We ran PET-MAD-S 1.6 (machine-learned potential) on Ti2Ge3C5 (space group P3m1, No. 156) and found that its energy of formation is 0.09 eV/atom.

When Rb3ClIBr (space group Imm2) is calculated with r2SCAN meta-GGA, the highest zone-centre vibration of the computed cell is 120.4 cm⁻¹ and the energy of mixing from Rb3ClBr2 and Rb3ClI2 in the Immm structure is 5.553 meV/atom.

We ran PET-OMat-S (machine-learned potential) on Ir2CoPdSi2 (space group P3m1, No. 156) (-1% (0001) biaxial strain) and found that its volume is 13.3 Å³/atom.

When BaPtAgIn (space group R3m) is calculated with r2SCAN meta-GGA, the width of hyperbolic range is 0.00 eV and the mean interband ε2 from 800 to 2500 nm is 25.

Experiment gives TaCl4 (C2/m) a formation enthalpy of -705 kJ/mol (monoclinic, 298 K). We ran r²SCAN+rVV10 on tantalum tetrachloride (TaCl4) (space group C2/m, No. 12) and found that its energy of formation is -1.63 eV/atom.

When chromium pentafluoride (CrF5) (space group Pbcm, No. 57) is calculated with r²SCAN+U+rVV10 and HSE06, the electronic permittivity is 2.53, the ionic permittivity is 2.61, the refractive index is 1.59, the birefringence is 0.040, the reflectance below the gap is 0.052 and the electronic polarisability is 6.21 Å³ per formula unit.

When Fe2GaAl (space group I4/mmm, No. 139) is calculated with r2SCAN meta-GGA, the energy of formation is -0.11 eV/atom.

We ran r2SCAN meta-GGA on NiRhSi4 (space group P4/mmm, No. 123) and found that its bulk modulus is 172 GPa.

We ran r2SCAN meta-GGA on Ca2Rh3Co (space group R-3m, No. 166) and found that its density is 7.214 g/cm³, its mean distance to the nearest neighbour is 2.721 Å, its lattice constant a is 5.372 Å, its lattice constant c is 12.37 Å and its mean distance from the Co site to its 6 nearest neighbours is 2.580 Å.

When Cu3Au(111) on ZnTiO3(10−14) (ilmenite structure) is calculated with r²SCAN+rVV10 with HSE06 band edges, the electron barrier is 1.48 eV.

When Ca2Au3Zn4Ge (space group P-4m2, No. 115) is calculated with r2SCAN meta-GGA, the electrons per atom (filled shells, Au 5d) is 9.8, the band centre from the Fermi level (filled shells, Au 5d) is -5.02 eV, the electrons per atom (filled shells, Zn 3d) is 10, the band centre from the Fermi level (filled shells, Zn 3d) is -7.60 eV, the electrons per atom (filled shells, Ge 4s) is 1.8 and the band centre from the Fermi level (filled shells, Ge 4s) is -8.46 eV.

We ran Boltzmann equation in PET-MAD, on a structure that the potential relaxed and DFT didn't on GaAlO3 (space group P6_3/mmc, No. 194) (temperature: 300, grain: 20) and found that its share of the lattice thermal conductivity that is tunnelling between modes at 300 K by the Boltzmann equation in a learned potential is 5.10 %, its share of the heat-carrying phonons' scattering that is by four-phonon collisions at 300 K by the Boltzmann equation in a learned potential is 4.0 %, its free path beyond which half of the heat is carried at 300 K by the Boltzmann equation in a learned potential is 12.8 nm, its lattice thermal conductivity along a at 300 K by the Boltzmann equation in a learned potential is 11.03 W/(m K), its lattice thermal conductivity along b at 300 K by the Boltzmann equation in a learned potential is 11.03 W/(m K) and its lattice thermal conductivity along c at 300 K by the Boltzmann equation in a learned potential is 10.69 W/(m K).

We ran r2SCAN meta-GGA on Zr3RuZn2 (space group P-3m1, No. 164) and found that its volume is 18.0 Å³/atom.

When VPd5Au2 (space group I4/mmm, No. 139) is calculated with r2SCAN meta-GGA, the electrons per atom (filled shells, V 3d) is 3.6, the band centre from the Fermi level (filled shells, V 3d) is -2.13 eV, the electrons per atom (filled shells, Pd 4d) is 9.3, the band centre from the Fermi level (filled shells, Pd 4d) is -2.77 eV, the electrons per atom (filled shells, Au 5d) is 9.7 and the band centre from the Fermi level (filled shells, Au 5d) is -4.16 eV.

We ran r²SCAN+U on Mg14MnTiO16 (space group Pmmm) and found that its distance to the next valence band of its spin is 0.00 eV.

We ran r²SCAN+rVV10 on Ba7PdBi2O2 (space group I4/mmm, No. 139) and found that its mean Bader basin volume (Ba) is 29.4 Å³, its mean Bader basin volume (Pd) is 47.0 Å³, its mean Bader basin volume (Bi) is 60.9 Å³ and its mean Bader basin volume (O) is 16.1 Å³.

When Na2BiInSe4 (space group P2/m, No. 10) is calculated with r2SCAN meta-GGA, the energy of formation is -0.92 eV/atom.

When NdTa2O6F (space group Imma, No. 74) is calculated with r²SCAN+rVV10 (remark: 4f moments left out), the net moment is 0.00 μB/atom.

When Sc4TiNi5 (space group P4/mmm, No. 123) is calculated with r2SCAN meta-GGA, the volume is 15.2 Å³/atom.

We ran r2SCAN meta-GGA on Fe2Pt3Co2 (space group C2/m, No. 12) and found that its density of states within about 0.2 eV of the Fermi level is 0.765 states/eV per atom, its spin polarisation near the Fermi level is -63.85 % and its largest spin moment on one atom is 3.166 μB.

When neodymium aluminate (NdAlO3) (space group R-3c, No. 167) (evaluated at temperature T = 300 K) is calculated with r2SCAN meta-GGA, the lattice thermal conductivity within one 100 nm grain (a) is 5.4 W/(m K), the lattice thermal conductivity within one 100 nm grain (b) is 5.4 W/(m K) and the lattice thermal conductivity within one 100 nm grain (c) is 7.8 W/(m K).

We ran r2SCAN meta-GGA on a (100) slab of SrCaSi (space group Pnma, No. 62) and found that its surface ionization energy is 2.23 eV.

We ran r2SCAN meta-GGA on Sr2ScAlS5 (space group Cmc21) and found that its calculated non-polar reference's band gap is 0.96 eV.

We ran r2SCAN meta-GGA on PuZnPN (space group R-3m, No. 166) and found that its states at the Fermi level per eV per atom of its element (Pu 6d) is 0.092, its states at the Fermi level per eV per atom of its element (Pu 5f) is 1.91, its states at the Fermi level per eV per atom of its element (Zn 3d) is 0.012, its states at the Fermi level per eV per atom of its element (P 3p) is 0.20 and its states at the Fermi level per eV per atom of its element (N 2p) is 0.062.

We ran r2SCAN meta-GGA on CsPr(CO3)2 (space group P-1, No. 2) and found that its mean Bader charge (Cs) is 0.91 e, its mean Bader charge (Pr) is 2.35 e, its mean Bader charge (C) is 2.34 e and its mean Bader charge (O) is -1.32 e.

When the KTaxNb1−xO3 (x = 0.75)/CaZrO3 heterojunction (substrate: KTa0.75Nb0.25O3(001)) is calculated with a dielectric-dependent hybrid + spin-orbit coupling (remark: this method failed a lab check: barrier for electrons), the electron barrier from the first layer into the second is 2.434 eV.

We ran r2SCAN meta-GGA on ScRh2Pt (space group P4/mmm, No. 123) and found that its mean Bader charge (Sc) is 1.64 e, its mean Bader charge (Rh) is -0.40 e and its mean Bader charge (Pt) is -0.84 e.

When RhAgTe4 (space group P2/m, No. 10) is calculated with optPBE-vdW, the density of states within about 0.4 eV of the Fermi level is 0.383 states/eV per atom.

When Mn2Pt6B (space group Fm-3m, No. 225) is calculated with r2SCAN meta-GGA, the states at Fermi level with spin-orbit coupling is 0.38 per eV per atom and the cohesive energy with spin-orbit coupling is 5.34 eV/atom.

When CeAmPo6 (space group Amm2, No. 38) is calculated with r²SCAN+rVV10, the states at the Fermi level is 0.62 per eV per atom.

We ran r2SCAN meta-GGA on MgPdIn2 (space group Cmcm, No. 63) and found that its states at the Fermi level is 0.29 per eV per atom.

When YGaTe2 (space group R-3m, No. 166) is calculated with r²SCAN+rVV10, the shear modulus is 26.1 GPa, the Young's modulus is 62.8 GPa, the Poisson ratio is 0.20, the density is 5.60 g/cm³, the hydrostatic bulk modulus is 35.3 GPa and the universal anisotropy index is 1.5.